DFT results

[r2SCAN+rVV10 with HSE06 band edges] A15 Nb3Te(110) on an antifluorite K2S(110) substrate (remark: this method failed a lab check: a barrier's change between two metals on one substrate): Schottky barrier Φn = 0.431 eV, Schottky barrier Φp = 2.92 eV
[r2SCAN+U] FeIrO5 [P-1, #2]: C24 = -12.7 GPa, C25 = -10.0 GPa, C26 = 16.9 GPa, C34 = 22.1 GPa, C35 = -46.2 GPa, C36 = -1.2 GPa
[DFT (r2SCAN)] Ba2InO3Br [P4/nmm]: Vzz at the In nucleus = 3.61 ×10²¹ V/m², EFG asymmetry parameter η at the In site = 0.00, magnitude of CQ(In) = 67.4 MHz, highest In NQR frequency = 11.2 MHz, Vzz at the Br nucleus = 4.22 ×10²¹ V/m², EFG asymmetry parameter η at the Br site = 0.00
[DFT (r2SCAN)] MgIn12Sn3 [P4/mmm, #123]: imaginary part of the interband dielectric function at 3 eV = 5.4, imaginary part of the interband dielectric function at 5 eV = 1.1
[DFT (r2SCAN)] NiRhCu4 [P4/mmm, #123]: imaginary part of the interband dielectric function at 0.5 eV = 93, imaginary part of the interband dielectric function at 0.75 eV = 49, imaginary part of the interband dielectric function at 1 eV = 37, imaginary part of the interband dielectric function at 1.25 eV = 30, imaginary part of the interband dielectric function at 1.5 eV = 27, imaginary part of the interband dielectric function at 2 eV = 18
[mTASK] ordered MgSe0.125Te0.875 [Pmm2, #25], under uniaxial strain of +1.5% in the [010] direction: direction-averaged hole mass mh (harmonic mean) = 0.612 m_e
[r2SCAN with HSE06 band edges] Ga3Al2P3S3 [Pmm2], Mg on Al's site, in the growth that favours it most (remark: further charges may be stable): E_form at the VBM (q = 0) = 1.34 eV, E_form at the VBM (q = -1) = 2.23 eV
[DFT (r2SCAN)] Ru6CoAu [Pm-3, #200]: DOS near EF (about ±0.2 eV) = 1.253 states/eV per atom, spin polarisation of the electronic states near the Fermi level = 6.52 %, highest spin moment of any atom = 1.947 μ_B
[r2SCAN+rVV10 with HSE06 band edges] As2SO6 [P21212, #18], As interstitial (As_{i}) (remark: further charges may be stable): (3+/2+) level relative to the valence band maximum = 1.29 eV, (3+/2+) level's depth below the conduction band minimum = 4.50 eV, (2+/1+) level relative to the valence band maximum = 1.42 eV, (2+/1+) level's depth below the conduction band minimum = 4.38 eV, (1+/0) level relative to the valence band maximum = 2.83 eV, (1+/0) level's depth below the conduction band minimum = 2.97 eV
[DFT (r2SCAN)] Ti2Cr2N3 [I4/mmm]: theoretical density = 5.922 g/cm3, avg. NN distance rNN = 1.987 angstrom, cell length a = 4.129 angstrom, c-axis length = 7.951 angstrom, average distance from the Cr site to its 4 nearest neighbors = 2.026 angstrom
[r2SCAN+rVV10 shifted to the HSE06 gap] BaYCuTe2S [Cmcm, #63]: calculated absorption onset energy minus bandgap = 0.65 eV, absorption threshold for vertical transitions at α = 10 μm⁻¹ = 2.94 eV, direct-transition absorption coefficient α(589 nm) = 1.5 per μm, η_max of an ideal 0.5 μm thick solar cell (direct transitions only) = 14.1 %
[r2SCAN+SOC] ScHf2N3(10-10) surface [P-3m1, #164], film thickness 8.2 Å (remark: doubtful: it includes the strain energy of another functional's geometry): surface formation energy = 3.10 J m-2